Simulation summary

With MACE-MPA-0 (machine-learned potential), we obtain for zinc cadmium oxide (ZnCdO2) (Cm, #8) a cell volume of 232.3 Å³ and a number of formula units Z of 4.
Calculations on tantalum hafnium molybdenum sulfide (TaHfMoS6) (P3m1, #156) with rVV10 yield a cell volume (9 atoms) of 181.7 Å³.